Ga₂Ru₂YLa (P3̄m1, #164) by r2SCAN => hyperbolic bandwidth 0.00 eV, mean imaginary dielectric constant ε₂ due to interband transitions at wavelengths of 800 to 2500 nm 37
AlY₆Se₃S₂ (C2/m, #12) by r2SCAN => hyperbolic bandwidth 0.00 eV, mean imaginary dielectric constant ε₂ due to interband transitions at wavelengths of 800 to 2500 nm 19
Zn5Ga7 (C2/m) by r2SCAN => hyperbolic bandwidth 0.00 eV, mean imaginary dielectric constant ε₂ due to interband transitions at wavelengths of 800 to 2500 nm 94
Sn₄Ga₂Mn₆Y (P6/mmm, #191) by r2SCAN => hyperbolic bandwidth 0.00 eV, mean imaginary dielectric constant ε₂ due to interband transitions at wavelengths of 800 to 2500 nm 46
Ir₂MgLa₃ (Ibam, #72) by r2SCAN => hyperbolic bandwidth 0.00 eV, mean imaginary dielectric constant ε₂ due to interband transitions at wavelengths of 800 to 2500 nm 37
RhLa (Pnma, #62) by r2SCAN => hyperbolic bandwidth 0.00 eV, mean imaginary dielectric constant ε₂ due to interband transitions at wavelengths of 800 to 2500 nm 39
Ba2Au3GaAl4 (P-4m2) by r2SCAN => hyperbolic bandwidth 0.00 eV, mean imaginary dielectric constant ε₂ due to interband transitions at wavelengths of 800 to 2500 nm 33
Zn₂AuCu₂ (P4/mbm, #127) by r2SCAN => hyperbolic bandwidth 0.00 eV, mean imaginary dielectric constant ε₂ due to interband transitions at wavelengths of 800 to 2500 nm 37
PtV₂C (P6₃/mmc, #194) by r2SCAN => hyperbolic bandwidth 0.00 eV, mean imaginary dielectric constant ε₂ due to interband transitions at wavelengths of 800 to 2500 nm 41
Ni₉Ge₂Si (P4/mmm, #123) by r2SCAN => hyperbolic bandwidth 0.00 eV, mean imaginary dielectric constant ε₂ due to interband transitions at wavelengths of 800 to 2500 nm 57
CaMgAg4Ga2 (R-3m) by r2SCAN => hyperbolic bandwidth 0.00 eV, mean imaginary dielectric constant ε₂ due to interband transitions at wavelengths of 800 to 2500 nm 30
CuMg₄Sc₅ (P4/mmm, #123) by r2SCAN => hyperbolic bandwidth 0.00 eV, mean imaginary dielectric constant ε₂ due to interband transitions at wavelengths of 800 to 2500 nm 29